Calculated properties

Task: estimate the hybrid DFT (HSE06) result for F on O's site next to F on O's site in HfZrO4 [Pc] (an ordered alloy).
Answer: binding energy for F_{O} (q = +1) + F_{O} (q = +1) ⇌ (F_{O}–F_{O}) (q = +2) (positive if bound) -0.16 eV

Q: What does hybrid DFT (HSE06) give for Sc on Zr's site next to interstitial H in monoclinic ZrO2 [P21/c] (remark: the host may rearrange around Sc_Zr(+1))?
A: The binding energy for Fermi level at the host's own trapped hole's level (positive if bound) is 0.08 eV.

Q: What does hybrid DFT (HSE06) give for a substitutional Ti impurity at the Mg site adjacent to a substitutional B impurity at the Mg site in rock-salt MgO (remark: B_Mg–Ti_Mg(-3) can rearrange into a lower defect; B_Mg–Ti_Mg(-3) has rearranged away from the named sites; the host may rearrange around B_Mg–Ti_Mg(-3); some electrons of B_Mg–Ti_Mg(-3) may be the host's own; B_Mg–Ti_Mg can rearrange into a lower defect; some electrons of B_Mg(-2) may be the host's own)?
A: The binding energy for B_{Mg} (q = -2) + Ti_{Mg} (q = 0) + e⁻ ⇌ (B_{Mg}–Ti_{Mg}) (q = -3) (positive if bound) is 1.76 eV.

Q: What does hybrid DFT (HSE06) give for a K interstitial defect adjacent to a substitutional Mg impurity at the Si site in alpha-quartz O2Si [P3_221, trigonal] (remark: the host may rearrange around K_i(-1))?
A: The binding energy for Fermi energy at the conduction band edge (positive if bound) is 0.20 eV.

Task: estimate the PBE0 result for a substitutional N impurity at the O site adjacent to a substitutional Ca impurity at the Al site in α-Al2O3 [R-3c, rhombohedral] (remark: Ca_Al–N_O(+4) can rearrange into a lower defect; Ca_Al–N_O(+4) may not be converged; the host may rearrange around Ca_Al–N_O(+4)).
Answer: binding energy for Ca_{Al} (q = +1) + N_{O} (q = +3) ⇌ (Ca_{Al}–N_{O}) (q = +4) (positive if bound) 2.34 eV

Q: What does hybrid DFT (HSE06) give for a Ga monovacancy adjacent to a substitutional Al impurity at the Ga site in beta-Ga2O3 [C2/m, monoclinic] (remark: Al_Ga–v_Ga(+1) can rearrange into a lower defect; Al_Ga–v_Ga can rearrange into a lower defect; v_Ga(+1) can rearrange into a lower defect; the host may rearrange around v_Ga(+1); v_Ga can rearrange into a lower defect)?
A: The binding energy for Al_{Ga} (q = 0) + V_{Ga} (q = +1) ⇌ (Al_{Ga}–V_{Ga}) (q = +1) (positive if bound) is -0.88 eV.

Task: estimate the hybrid DFT (HSE06) result for a substitutional Si impurity at the Ga site adjacent to a substitutional N impurity at the As site in cubic AsGa.
Answer: binding energy for Fermi energy at the valence band edge (positive if bound) -0.10 eV, binding energy for Fermi energy at mid-gap (positive if bound) -0.10 eV, binding energy for Fermi energy at the conduction band edge (positive if bound) 0.24 eV and binding energy for neutral defects (positive if bound) -0.02 eV

Task: estimate the hybrid DFT (HSE06) result for a substitutional P impurity at the Si site adjacent to a substitutional P impurity at the Ge site in zinc-blende Si0.5Ge0.5 [F-43m, cubic] (atomically ordered alloy) (remark: P_Ge–P_Si can rearrange into a lower defect; P_Si(+1) can rearrange into a lower defect).
Answer: binding energy for Fermi energy at mid-gap (positive if bound) -0.54 eV, binding energy for Fermi energy at the conduction band edge (positive if bound) 0.56 eV and binding energy for neutral defects (positive if bound) 0.56 eV

Task: estimate the DFT (r2SCAN) result for Be on Si's site next to interstitial F in 4H-SiC [P63mc] (remark: the host may rearrange around Be_Si–F_i(+1); Be_Si–F_i can rearrange into a lower defect).
Answer: binding energy for Be_{Si} (q = 0) + F_{i} (q = +1) ⇌ (Be_{Si}–F_{i}) (q = +1) (positive if bound) 2.44 eV

Task: estimate the hybrid DFT (HSE06) result for Si on Hf's site next to Y on Hf's site in monoclinic HfO2 [P21/c].
Answer: binding energy for Si_{Hf} (q = +1) + Y_{Hf} (q = -1) ⇌ (Si_{Hf}–Y_{Hf}) (q = 0) (positive if bound) 0.73 eV and binding energy for Si_{Hf} (q = 0) + Y_{Hf} (q = -1) ⇌ (Si_{Hf}–Y_{Hf}) (q = -1) (positive if bound) 0.45 eV

Q: What does hybrid DFT (HSE06) give for a substitutional Fe impurity at the Ga site adjacent to a substitutional Al impurity at the Ga site in alpha-GaN?
A: The binding energy for Fermi energy at the valence band edge (positive if bound) is 0.01 eV, the binding energy for Fermi energy at mid-gap (positive if bound) is 0.01 eV, the binding energy for Fermi energy at the conduction band edge (positive if bound) is 0.03 eV and the binding energy for neutral defects (positive if bound) is 0.01 eV.

Task: estimate the hybrid DFT (HSE06) result for a Ga monovacancy adjacent to a substitutional Sn impurity at the In site in GaInO4Zn [P2/m, monoclinic] (atomically ordered alloy) (remark: Sn_In–v_Ga(+3) can rearrange into a lower defect; the host may rearrange around Sn_In–v_Ga(+3); the host may rearrange around v_Ga(0); v_Ga can rearrange into a lower defect).
Answer: binding energy for Fermi energy at the valence band edge (positive if bound) 0.82 eV

Q: What does DFT (r2SCAN) give for an Y monovacancy adjacent to a substitutional Ge impurity at the Y site in bixbyite O3Y2 (remark: Ge_Y–v_Y(-4) may not be converged)?
A: The binding energy for Ge_{Y} (q = -1) + V_{Y} (q = -3) ⇌ (Ge_{Y}–V_{Y}) (q = -4) (positive if bound) is -0.44 eV.

Q: What does hybrid DFT (HSE06) give for a substitutional Zn impurity at the In site adjacent to a substitutional Ga impurity at the In site in c-In2O3 (remark: the host may rearrange around Ga_In–Zn_In(+1); the host may rearrange around Zn_In(+1))?
A: The binding energy for Fermi level at the host's own trapped hole's level (positive if bound) is -0.02 eV.

Task: estimate the hybrid DFT (HSE06) result for a substitutional Ti impurity at the Si site adjacent to a Si-on-N antisite defect in β-N4Si3 [P6_3/m, hexagonal] (remark: some electrons of Si_N–Ti_Si(-3) may be the host's own).
Answer: binding energy for Si_{N} (q = -1) + Ti_{Si} (q = -2) ⇌ (Si_{N}–Ti_{Si}) (q = -3) (positive if bound) -0.32 eV

Task: estimate the hybrid DFT (HSE06) result for an O monovacancy adjacent to a La monovacancy in hexagonal La2O3 (remark: the host may rearrange around v_La–v_O(0); the host may rearrange around v_La(0)).
Answer: binding energy for neutral defects (positive if bound) 5.83 eV

Q: What does hybrid DFT (HSE06) give for Mg on Al's site next to O on N's site in wurtzite AlN [P63mc]?
A: The binding energy for Mg_{Al} (q = 0) + O_{N} (q = +1) ⇌ (Mg_{Al}–O_{N}) (q = +1) (positive if bound) is 0.58 eV and the binding energy for Mg_{Al} (q = -1) + O_{N} (q = +1) ⇌ (Mg_{Al}–O_{N}) (q = 0) (positive if bound) is 1.15 eV.

Task: estimate the DFT (r2SCAN) result for a substitutional Ga impurity at the Zn site adjacent to a substitutional Ga impurity at the Zn site in wurtzite OZn.
Answer: binding energy for Ga_{Zn} (q = +1) + Ga_{Zn} (q = +1) ⇌ (Ga_{Zn}–Ga_{Zn}) (q = +2) (positive if bound) -0.54 eV

Q: What does hybrid DFT (HSE06) give for a Cu monovacancy adjacent to a substitutional N impurity at the O site in cuprite Cu2O (remark: the host may rearrange around v_Cu(0))?
A: The binding energy for N_{O} (q = 0) + V_{Cu} (q = 0) ⇌ (N_{O}–V_{Cu}) (q = 0) (positive if bound) is 0.12 eV.

Q: What does DFT (r2SCAN) give for a substitutional Te impurity at the As site adjacent to a substitutional Si impurity at the In site in CuAu-I ordered In0.5Ga0.5As [P-4m2, tetragonal] (atomically ordered alloy)?
A: The binding energy for Si_{In} (q = +1) + Te_{As} (q = +1) ⇌ (Si_{In}–Te_{As}) (q = +2) (positive if bound) is -0.42 eV.